First-principles data

When C7H8ClCuN3O2 in P-1 is calculated with r²SCAN+rVV10, the net magnetic moment is 0.00 μB per formula unit. When calcium nickel arsenide (CaNiAs) in P6<sub>3</sub>/mmc is calculated with r2SCAN, the net magnetic moment is 0.22 μB per formula unit. We ran r²SCAN+rVV10 on Al1 I3 Te1 Tl2 in P2<sub>1</sub> and found that its net magnetic moment is 0.00 μB per formula unit. When manganese tin telluride (MnSn<sub>2</sub>Te<sub>3</sub>) in Pnma is calculated with r²SCAN+rVV10, the net magnetic moment is 0.00 μB per formula unit.